Within r²SCAN, ScCu2Zn10 [Fmmm] is found to have a C_abs/V of a small sphere in water (400–700 nm) of 12 μm²/μm³ and a C_abs/V of a small sphere in water (700–1350 nm) of 4.0 μm²/μm³.

RbNa2AsS4 [I-42m] was studied in r2SCAN+rVV10, where its average Bader charge of Rb equals 0.82 e, its average Bader charge of Na equals 0.86 e, its average Bader charge of As equals 1.24 e and its average Bader charge of S equals -0.94 e.

Within PBEsol, CaAlF6(001) surface [Fm-3m] (slab thickness = 8.1 Å) is found to have an E_vac − E_F of 9.5 eV.

Within r2SCAN+rVV10, Pb3TeSe2 [C2/c] is found to have a 6s orbital population per Pb atom (occupied states) of 1.9, an occupied Pb 6s band centre relative to the VBM of -7.60 eV, a 6p orbital population per Pb atom (occupied states) of 1.7, a 5s orbital population per Te atom (occupied states) of 1.8, an occupied Te 5s band centre relative to the VBM of -10.83 eV and a 5p orbital population per Te atom (occupied states) of 4.4.

PbCd2SSe2 [P-3m1] was studied in PET-MAD-S 1.6 (machine-learned potential), where its frequency of the lowest Γ-point optical mode (negative values denote imaginary frequencies) equals 52.82 cm^-1.

Within r2SCAN+rVV10, GaNbWS5 [P-1] is found to have a theoretical density of 5.77 g/cm³, a formation energy ΔE_cp relative to the most competing phases of 63 meV per atom, a cohesion energy of 5.16 eV/atom and a DOS at E_F of 0.08 per eV per atom.

Within HSE06, the (010) surface of Ag2HgSiS3Te [Cm] (4.0 Å film) is found to have a surface electron affinity of 3.5 eV.

Sr2NiIrGa4 [Amm2] was studied in r²SCAN, where its bare conduction-electron plasma energy E_p equals 3.90 eV, its minimum Drude plasma frequency over polarization directions equals 2.79 eV, its lowest bulk plasmon energy equals 12.95 eV, its plasmonic figure of merit −ε′/ε″ at 633 nm equals 0.66, its α_s (opaque sample) equals 41 % and its luminous transmittance of a 10 nm thick film equals 42 %.

Within r2SCAN+rVV10, PrErH2Cl4 [P-6m2] (remark: 4f levels left out) is found to have a calculated band gap of 4.3 eV.

Within r²SCAN, Ca2Pd3Sn2 [R3m] is found to have an ε_2^inter(3 eV) of 7.2 and an ε_2^inter(5 eV) of 6.9.

BaTm2NiO5 [Immm] was studied in HSE06 (remark: 4f levels left out), where its calculated band gap equals 3.7 eV.

Within r2SCAN with hybrid band edges, an a-Al0.8Sc0.2O1.5/4H-SiC stack (remark: a learned potential made the glass; this method failed a lab check: barrier for electrons) is found to have a conduction band offset (CBO, Al0.8Sc0.2O1.5 relative to 4H-SiC) of 1.216 eV.

Within r²SCAN, Cu5Au2Zn [I4/mmm] (remark: elastically unstable) is found to have a stiffness matrix element C11 of 241 GPa, a stiffness matrix element C12 of 63.1 GPa, a stiffness matrix element C13 of 150 GPa, a stiffness matrix element C33 of 176 GPa, a stiffness matrix element C44 of 82.1 GPa and a stiffness matrix element C66 of -5.1 GPa.

A vacancy on the Ni sublattice (VNi) in half-Heusler DyNiBi (in the growth regime where the defect forms most readily) was studied in r2SCAN with HSE06 band edges, where its E_form at the VBM (q = 0) equals 0.29 eV.

YCoBN [P4/nmm] was studied in PBEsol+DMFT, where its maximum dynamically screened moment of a d shell in the paramagnetic state equals 0.122 μ_B, its max. instantaneous d moment equals 1.421 μ_B and its quasiparticle mass renormalisation equals 1.346.

Rb2PtCl4F2 [I4/mmm] was studied in r2SCAN+rVV10, where its NN Pt–F separation equals 1.96 Å, its NN Pt–Cl separation equals 2.32 Å and its NN Rb–Cl separation equals 3.37 Å.